Simulation summary

formula, space group, case, functional, remark, result
ordered Mg0.5Zn0.5Ni2O4, "C2/m, no. 12", -, r2SCAN+U, -, T_MFA 35 K; ΘCW -20 K; spin-wave bandwidth 17 meV; maximum magnon velocity 4.9 km s⁻¹
Ba2CaCu2MoO8, P4/mmm, -, r2SCAN+U, -, calculated band gap 0.00 eV
Ca3SiO, Pnma, "interstitial Ca, in the growth that favours it most", r2SCAN with HSE06 band edges, further charges may be stable, "E_f(q = +2, EF = E_VBM) 3.79 eV; E_f(q = +1, EF = E_VBM) 4.39 eV; E_f(q = 0, EF = E_VBM) 5.00 eV"
Sn(100)/ScB2(10−11) interface, -, -, r2SCAN+rVV10, -, interfacial work of separation 1.90 J/m^2; interfacial work of adhesion (bounded above by 2γ of the metal) 1.19 J/m^2; Young–Dupré contact angle 0 °; interfacial separation 2.41 Å
RbLiHgF6, P312, -, DFT-r2SCAN, -, Hg magnetic moment 0.57 μ_B; F magnetic moment 0.24 μ_B
Li5NiO8Si2, "C2, no. 5", -, r2SCAN+U, -, ΔHf -2.42 eV atom⁻¹
L12 Ga3Lu, -, -, DFT-r2SCAN, -, 5d orbital population per Lu atom (occupied states) 2.6; occupied Lu 5d band center relative to the Fermi level -2.99 eV; 4f orbital population per Lu atom (occupied states) 14; occupied Lu 4f band center relative to the Fermi level -4.85 eV; 4s orbital population per Ga atom (occupied states) 1.0; occupied Ga 4s band center relative to the Fermi level -6.29 eV
C2PtSc4, "Cmcm, no. 63", -, DFT-r2SCAN, -, plasma frequency ωp 2.67 eV; RMS Fermi velocity 2.63 ×10⁵ m/s; resistivity–mean free path product (ρλ) 23.2 ×10⁻¹⁶ Ω m²; minimum plasma frequency 1.60 eV; max. plasma freq. 3.88 eV; ρλ along the most favorable axis 14.6 ×10⁻¹⁶ Ω m²
HNSr2, "R-3m, no. 166", holes, r2SCAN+SOC, "The holes are so heavy that they may hop rather than move in bands, which the calculation assumes", thermoelectric power at 900 K and a carrier density of 1e+18 cm⁻³ 970 μV K⁻¹; thermoelectric power at 900 K and a carrier density of 1e+19 cm⁻³ 772 μV K⁻¹; thermoelectric power at 900 K and a carrier density of 1e+20 cm⁻³ 574 μV K⁻¹; thermoelectric power at 900 K and a carrier density of 1e+21 cm⁻³ 375 μV K⁻¹
Al3RuSc2, "P6_3/mmc, no. 194", isolated Sn solute atom, DFT-r2SCAN, it replaces Al, enthalpy of dissolution per solute atom at saturation 0.62 eV; solute relaxation volume 6.2 Å³ per solute atom
Li2PaUO6, R-3, -, DFT-r2SCAN, -, 5f orbital population per U atom (occupied states) 2.6; centroid of the occupied U 5f PDOS (E_VBM = 0) -2.06 eV; 2p orbital population per O atom (occupied states) 4.7; centroid of the occupied O 2p PDOS (E_VBM = 0) -3.66 eV
N2SiSr, "Cmce, no. 64", -, DFT-r2SCAN, -, distance to the convex hull 0.0 meV per atom; cohesive energy 5.40 eV atom⁻¹; crystallographic density Dx 4.35 g cm⁻³
ordered ZnSe0.8S0.2, "R3m, no. 160", -, DFT-r2SCAN, -, crystallographic density Dx 5.07 g cm⁻³; decomposition energy (negative if stable) 8 meV per atom; cohesive energy 2.90 eV atom⁻¹
AgB3O5, "Pna2_1, no. 33", 600 K, DFT-r2SCAN, -, lattice contribution to the thermal conductivity 1.9 W/mK; lattice thermal conductivity κl in the absence of isotopic disorder 2.0 W/mK; lattice thermal conductivity at a crystallite size of 100 nm 1.9 W/mK; lattice component of thermal diffusivity 0.54 mm²/s; CV 3.58 MJ/(m³ K); heat-capacity-weighted anharmonic phonon linewidth as a percentage of frequency 3.7
GdFe(CN)6·4H2O, "Cmcm, no. 63", -, r2SCAN+rVV10, -, valence band effective density of states Nv at 300 K 1.6e+20 cm^-3; energy separation to the next valence band of the same spin 0.00 eV; energy distance to the opposite-spin VBM 0.57 eV
Sb2Sr2Zn, "Cmc2_1, no. 36", -, PET-MAD-S 1.6+D3(BJ) (machine-learned potential), -, incompressibility 36 GPa